Calculated properties

ZrWC2 (R-3m, rhombohedral) | r2SCAN | cell volume V (hexagonal axes, 12 atoms): 137.9 Å³
BaCuS2 (P4/mmm, tetragonal) | HSE12s | cell volume V: 96.96 Å³ | number of formula units Z: 1 | volume per atom: 24.24 Å³
V5Ru2Fe (I4/mmm, tetragonal) | SevenNet-0 (machine-learned potential) | unit cell volume (16 atoms): 211.8 Å³ | volume per atom: 13.24 Å³
SrLaVO4 (Cmcm, orthorhombic) | SevenNet-0 (machine-learned potential) | cell volume (28 atoms): 391.5 Å³